Computed values

Crystal	Space group	Method	Result
InAuAgY	F-43m	r²SCAN	formation energy relative to the convex hull 46 meV atom⁻¹; E_coh per atom 3.81 eV/atom; electronic DOS g(EF) 0.34 per eV per atom; band value of the electronic specific heat coefficient 3.20 mJ/(mol K²); ρ 10.09 g/cm3; formation energy per atom including spin-orbit coupling -0.613 eV/atom
Ba8Nb7O24	P3m1	r²SCAN	formation energy relative to the convex hull 32 meV atom⁻¹; E_coh per atom 6.46 eV/atom; electronic DOS g(EF) 0.13 per eV per atom; band value of the electronic specific heat coefficient 11.7 mJ/(mol K²); ρ 6.27 g/cm3
Ga8Au2Co3	Cmmm	r²SCAN	formation energy relative to the convex hull 40 meV atom⁻¹; E_coh per atom 3.53 eV/atom; electronic DOS g(EF) 0.34 per eV per atom; band value of the electronic specific heat coefficient 10.5 mJ/(mol K²); ρ 9.30 g/cm3; formation energy per atom including spin-orbit coupling -0.178 eV/atom
Pd2Sr3P3	Cmcm	r²SCAN	formation energy relative to the convex hull 34 meV atom⁻¹; E_coh per atom 4.08 eV/atom; electronic DOS g(EF) 0.31 per eV per atom; band value of the electronic specific heat coefficient 5.76 mJ/(mol K²); ρ 5.19 g/cm3
AgPd5As	P4/mmm	r²SCAN	formation energy relative to the convex hull 0.0 meV atom⁻¹; E_coh per atom 4.00 eV/atom; electronic DOS g(EF) 0.38 per eV per atom; band value of the electronic specific heat coefficient 6.16 mJ/(mol K²); ρ 10.64 g/cm3
AlRuNiSc	F-43m	r²SCAN	formation energy relative to the convex hull 8 meV atom⁻¹; E_coh per atom 5.32 eV/atom; electronic DOS g(EF) 0.17 per eV per atom; band value of the electronic specific heat coefficient 1.64 mJ/(mol K²); ρ 6.81 g/cm3
Ga2Rh4CoCr	P4/mmm	r²SCAN	formation energy relative to the convex hull 10 meV atom⁻¹; E_coh per atom 4.90 eV/atom; electronic DOS g(EF) 0.39 per eV per atom; band value of the electronic specific heat coefficient 7.36 mJ/(mol K²); ρ 10.33 g/cm3
ScMg2SnC	P4/mmm	r²SCAN	formation energy relative to the convex hull 98 meV atom⁻¹; E_coh per atom 3.98 eV/atom; electronic DOS g(EF) 0.46 per eV per atom; band value of the electronic specific heat coefficient 5.45 mJ/(mol K²); ρ 4.19 g/cm3; formation energy per atom including spin-orbit coupling -0.318 eV/atom
Ca2IrPtGe4	Amm2	r²SCAN	formation energy relative to the convex hull 64 meV atom⁻¹; E_coh per atom 4.73 eV/atom; electronic DOS g(EF) 0.35 per eV per atom; band value of the electronic specific heat coefficient 6.64 mJ/(mol K²); ρ 8.16 g/cm3; formation energy per atom including spin-orbit coupling -0.660 eV/atom
FeErB4	Pbam	r²SCAN	formation energy relative to the convex hull 0.0 meV atom⁻¹; electronic DOS g(EF) 0.19 per eV per atom; band value of the electronic specific heat coefficient 2.70 mJ/(mol K²); ρ 7.88 g/cm3; M_tot (excl. 4f) 0.00 μB per formula unit
Ir2Ca3As4	C2/m	r²SCAN	formation energy relative to the convex hull 100 meV atom⁻¹; E_coh per atom 4.43 eV/atom; electronic DOS g(EF) 0.39 per eV per atom; band value of the electronic specific heat coefficient 8.28 mJ/(mol K²); ρ 6.97 g/cm3; formation energy per atom including spin-orbit coupling -0.874 eV/atom
AuAg3Sc2	P4mm	r²SCAN	formation energy relative to the convex hull 0.0 meV atom⁻¹; E_coh per atom 3.80 eV/atom; electronic DOS g(EF) 0.34 per eV per atom; band value of the electronic specific heat coefficient 4.86 mJ/(mol K²); ρ 9.14 g/cm3; formation energy per atom including spin-orbit coupling -0.466 eV/atom
Ag2Mg9Ca	I41/amd	r²SCAN	formation energy relative to the convex hull 24 meV atom⁻¹; E_coh per atom 2.03 eV/atom; electronic DOS g(EF) 0.46 per eV per atom; band value of the electronic specific heat coefficient 12.8 mJ/(mol K²); ρ 2.87 g/cm3
ZnCuPt2	I4/mmm	r²SCAN	formation energy relative to the convex hull 0.0 meV atom⁻¹; E_coh per atom 4.60 eV/atom; electronic DOS g(EF) 0.33 per eV per atom; band value of the electronic specific heat coefficient 3.08 mJ/(mol K²); ρ 15.63 g/cm3; formation energy per atom including spin-orbit coupling -0.394 eV/atom
Ca2Au6Al3	R-3c	r²SCAN	formation energy relative to the convex hull 0.0 meV atom⁻¹; E_coh per atom 3.91 eV/atom; electronic DOS g(EF) 0.36 per eV per atom; band value of the electronic specific heat coefficient 9.5 mJ/(mol K²); ρ 10.31 g/cm3; formation energy per atom including spin-orbit coupling -0.705 eV/atom
AlFe5	Cmmm	r²SCAN	formation energy relative to the convex hull 40 meV atom⁻¹; E_coh per atom 4.58 eV/atom; electronic DOS g(EF) 0.67 per eV per atom; band value of the electronic specific heat coefficient 9.48 mJ/(mol K²); ρ 7.02 g/cm3
PdLa2I2	R-3m	r2SCAN+rVV10	formation energy relative to the convex hull 44 meV atom⁻¹; E_coh per atom 4.44 eV/atom; electronic DOS g(EF) 0.19 per eV per atom; band value of the electronic specific heat coefficient 2.30 mJ/(mol K²); ρ 5.98 g/cm3; formation energy per atom including spin-orbit coupling -1.268 eV/atom
Al3RhY	Pnma	r²SCAN	formation energy relative to the convex hull 70 meV atom⁻¹; E_coh per atom 4.86 eV/atom; electronic DOS g(EF) 0.43 per eV per atom; band value of the electronic specific heat coefficient 5.05 mJ/(mol K²); ρ 4.87 g/cm3
Zr2Hf	P-62m	r²SCAN	formation energy relative to the convex hull 41 meV atom⁻¹; E_coh per atom 5.90 eV/atom; electronic DOS g(EF) 0.72 per eV per atom; band value of the electronic specific heat coefficient 5.13 mJ/(mol K²); ρ 8.64 g/cm3; formation energy per atom including spin-orbit coupling 0.009 eV/atom
GaRuCrTi	F-43m	r²SCAN	formation energy relative to the convex hull 0.0 meV atom⁻¹; E_coh per atom 4.85 eV/atom; electronic DOS g(EF) 0.04 per eV per atom; band value of the electronic specific heat coefficient 0.36 mJ/(mol K²); ρ 7.96 g/cm3
Ga2Co4Fe2C	I4/mmm	r²SCAN	formation energy relative to the convex hull 141 meV atom⁻¹; E_coh per atom 4.70 eV/atom; electronic DOS g(EF) 0.32 per eV per atom; band value of the electronic specific heat coefficient 6.66 mJ/(mol K²); ρ 8.37 g/cm3
Pt2Pd8V	C2/m	r²SCAN	formation energy relative to the convex hull 31 meV atom⁻¹; E_coh per atom 4.59 eV/atom; electronic DOS g(EF) 1.01 per eV per atom; band value of the electronic specific heat coefficient 26.2 mJ/(mol K²); ρ 13.21 g/cm3; formation energy per atom including spin-orbit coupling -0.150 eV/atom
Co12Ca2Si7	P-6	r²SCAN	formation energy relative to the convex hull 48 meV atom⁻¹; E_coh per atom 4.81 eV/atom; electronic DOS g(EF) 0.39 per eV per atom; band value of the electronic specific heat coefficient 19.1 mJ/(mol K²); ρ 6.28 g/cm3
Co3Fe4	R3m	r²SCAN	formation energy relative to the convex hull 66 meV atom⁻¹; E_coh per atom 4.83 eV/atom; electronic DOS g(EF) 0.45 per eV per atom; band value of the electronic specific heat coefficient 7.49 mJ/(mol K²); ρ 8.34 g/cm3
RuMn4V5	P4/mmm	r²SCAN	formation energy relative to the convex hull 9 meV atom⁻¹; E_coh per atom 4.50 eV/atom; electronic DOS g(EF) 0.63 per eV per atom; band value of the electronic specific heat coefficient 14.9 mJ/(mol K²); ρ 7.19 g/cm3
PdInGe	F-43m	r²SCAN	formation energy relative to the convex hull 100 meV atom⁻¹; E_coh per atom 3.76 eV/atom; electronic DOS g(EF) 0.32 per eV per atom; band value of the electronic specific heat coefficient 2.25 mJ/(mol K²); ρ 8.16 g/cm3
Sn3PtSr	I4mm	r²SCAN	formation energy relative to the convex hull 0.0 meV atom⁻¹; E_coh per atom 4.10 eV/atom; electronic DOS g(EF) 0.33 per eV per atom; band value of the electronic specific heat coefficient 3.95 mJ/(mol K²); ρ 8.07 g/cm3; formation energy per atom including spin-orbit coupling -0.637 eV/atom
Pt4Sr4Si	P42/n	r²SCAN	formation energy relative to the convex hull 64 meV atom⁻¹; E_coh per atom 4.74 eV/atom; electronic DOS g(EF) 0.42 per eV per atom; band value of the electronic specific heat coefficient 8.82 mJ/(mol K²); ρ 8.23 g/cm3; formation energy per atom including spin-orbit coupling -0.863 eV/atom
SnRh2Mg	P4/mmm	r²SCAN	formation energy relative to the convex hull 32 meV atom⁻¹; E_coh per atom 4.60 eV/atom; electronic DOS g(EF) 0.26 per eV per atom; band value of the electronic specific heat coefficient 2.44 mJ/(mol K²); ρ 9.30 g/cm3; formation energy per atom including spin-orbit coupling -0.631 eV/atom
Co2ScSi3	C2/m	r²SCAN	formation energy relative to the convex hull 54 meV atom⁻¹; E_coh per atom 5.17 eV/atom; electronic DOS g(EF) 0.28 per eV per atom; band value of the electronic specific heat coefficient 3.90 mJ/(mol K²); ρ 5.19 g/cm3
La6Sb3As2Se	C2/m	r2SCAN+rVV10	formation energy relative to the convex hull 19 meV atom⁻¹; E_coh per atom 5.31 eV/atom; electronic DOS g(EF) 0.22 per eV per atom; band value of the electronic specific heat coefficient 6.4 mJ/(mol K²); ρ 6.21 g/cm3; formation energy per atom including spin-orbit coupling -1.763 eV/atom
NiHfAs2	P4/nmm	r²SCAN	formation energy relative to the convex hull 54 meV atom⁻¹; E_coh per atom 4.88 eV/atom; electronic DOS g(EF) 0.35 per eV per atom; band value of the electronic specific heat coefficient 3.24 mJ/(mol K²); ρ 10.07 g/cm3; formation energy per atom including spin-orbit coupling -0.685 eV/atom